r2SCAN meta-GGA run on LaCu₃Zn₂ [Cmmm, No. 65] finished: shear modulus G = 38.8 GPa, Young's modulus = 103 GPa, Poisson's coefficient ν = 0.32, density ρ = 7.75 g cm⁻³, bulk modulus = 96.6 GPa, universal anisotropy index A^U = 0.30
r2SCAN meta-GGA run on Cr2ZnC [P63/mmc] finished: shear modulus G = 113 GPa, Young's modulus = 270 GPa, Poisson's coefficient ν = 0.20, density ρ = 6.67 g cm⁻³, bulk modulus = 150 GPa, universal anisotropy index A^U = 0.05
r2SCAN meta-GGA run on tricopper germanide (Cu₃Ge) [P6₃cm, No. 185] finished: shear modulus G = 44 GPa, Young's modulus = 119 GPa
r2SCAN meta-GGA run on Co₃InN [Pm-3m, No. 221] finished: shear modulus G = 106 GPa, Young's modulus = 272 GPa
DFT (PBEsol) run on Be₂As₂O₇ [P-1, No. 2] finished: shear modulus G = 119 GPa, Young's modulus = 292 GPa
r2SCAN meta-GGA run on LuZn₈Co₁₅S₃₂ [R-3m, No. 166] finished: shear modulus G = 57 GPa, Young's modulus = 147 GPa
r2SCAN meta-GGA run on Hf₃Cu₄Si₄ [Immm, No. 71] finished: shear modulus G = 93.1 GPa, Young's modulus = 235 GPa, Poisson's coefficient ν = 0.26, density ρ = 9.38 g cm⁻³, bulk modulus = 164 GPa, universal anisotropy index A^U = 0.29
r2SCAN meta-GGA run on Zr₄P₃S [R-3m, No. 166] finished: shear modulus G = 74.8 GPa, Young's modulus = 188 GPa, Poisson's coefficient ν = 0.26, density ρ = 5.48 g cm⁻³, bulk modulus = 130 GPa, universal anisotropy index A^U = 1.1
r²SCAN+rVV10 run on Ca₆YSe₈ [Fm-3m, No. 225] finished: shear modulus G = 23.8 GPa, Young's modulus = 60.9 GPa, Poisson's coefficient ν = 0.28, density ρ = 3.92 g cm⁻³, bulk modulus = 46.2 GPa, universal anisotropy index A^U = 1.1
r²SCAN+rVV10 run on C4H12F2Ga2N2O8P2 [P-1] finished: shear modulus G = 25.4 GPa, Young's modulus = 64.3 GPa, Poisson's coefficient ν = 0.27, density ρ = 2.80 g cm⁻³, bulk modulus = 44.6 GPa, universal anisotropy index A^U = 0.90
r2SCAN meta-GGA run on LaPdCuGe₂ [I-4m2, No. 119] finished: shear modulus G = 49.4 GPa, Young's modulus = 129 GPa, Poisson's coefficient ν = 0.30, density ρ = 8.00 g cm⁻³, bulk modulus = 108 GPa, universal anisotropy index A^U = 0.17
r2SCAN meta-GGA run on LaNiP [P6₃/mmc, No. 194] finished: shear modulus G = 51.1 GPa, Young's modulus = 133 GPa, Poisson's coefficient ν = 0.31, density ρ = 6.61 g cm⁻³, bulk modulus = 113 GPa, universal anisotropy index A^U = 0.04
r²SCAN+U run on Ca₂BiCrO₆ [Cmc2₁, No. 36] finished: shear modulus G = 33.1 GPa, Young's modulus = 86.3 GPa, Poisson's coefficient ν = 0.30, density ρ = 5.00 g cm⁻³, bulk modulus = 68.5 GPa, universal anisotropy index A^U = 1.1
r2SCAN meta-GGA run on CuAlCr₄Se₈ [F-43m, No. 216] finished: shear modulus G = 38.5 GPa, Young's modulus = 99.6 GPa, Poisson's coefficient ν = 0.29, density ρ = 5.36 g cm⁻³, bulk modulus = 80.0 GPa, universal anisotropy index A^U = 0.16
r2SCAN meta-GGA run on CuBSeS [I2₁2₁2₁, No. 24] finished: shear modulus G = 60 GPa, Young's modulus = 151 GPa
r2SCAN meta-GGA run on TaZnAl₂ [P4/mmm, No. 123] finished: shear modulus G = 48.1 GPa, Young's modulus = 129 GPa
r2SCAN meta-GGA run on La₄Rh₂Pd₅ [P2/m, No. 10] finished: shear modulus G = 22.7 GPa, Young's modulus = 63.1 GPa, Poisson's coefficient ν = 0.39, density ρ = 8.91 g cm⁻³, bulk modulus = 96.1 GPa, universal anisotropy index A^U = 0.73
r2SCAN meta-GGA run on VCoRu₂ [P4/mmm, No. 123] finished: shear modulus G = 130 GPa, Young's modulus = 335 GPa, Poisson's coefficient ν = 0.29, density ρ = 10.2 g cm⁻³, bulk modulus = 262 GPa, universal anisotropy index A^U = 1.0
r²SCAN+rVV10 run on LaAgP₂Se₆ [P-31c, No. 163] finished: shear modulus G = 9.0 GPa, Young's modulus = 23.9 GPa, Poisson's coefficient ν = 0.33, density ρ = 4.80 g cm⁻³, bulk modulus = 20.9 GPa, universal anisotropy index A^U = 2.0
r2SCAN meta-GGA run on LiGeO₂F [Pm, No. 6] finished: shear modulus G = 95 GPa, Young's modulus = 237 GPa
r²SCAN+rVV10 run on Sr₆IrN [C2/m, No. 12] finished: shear modulus G = 12.8 GPa, Young's modulus = 31.9 GPa, Poisson's coefficient ν = 0.25, density ρ = 4.06 g cm⁻³, bulk modulus = 19.5 GPa, universal anisotropy index A^U = 0.97
r2SCAN meta-GGA run on X1-lanthanum monosilicate finished: shear modulus G = 45 GPa, Young's modulus = 117 GPa
r2SCAN meta-GGA run on ZnInAlO₄ [Cmcm, No. 63] finished: shear modulus G = 69.8 GPa, Young's modulus = 185 GPa, Poisson's coefficient ν = 0.32, density ρ = 5.59 g cm⁻³, bulk modulus = 172 GPa, universal anisotropy index A^U = 0.92
r2SCAN meta-GGA run on V₄Fe₃Co [P4/mmm, No. 123] finished: shear modulus G = 93.3 GPa, Young's modulus = 229 GPa, Poisson's coefficient ν = 0.23, density ρ = 7.22 g cm⁻³, bulk modulus = 140 GPa, universal anisotropy index A^U = 0.05